Computed values

diffusion Monte Carlo on cohesion (with LDA's fixed nodes, against r2SCAN) gives BC8N (No. 9) a change in cohesive energy on going from DFT to diffusion QMC of -0.01 eV/atom.
diffusion Monte Carlo on cohesion (with LDA's fixed nodes, against r2SCAN) gives Cs20P6SI14 (P-3) a change in cohesive energy on going from DFT to diffusion QMC of 0.09 eV/atom.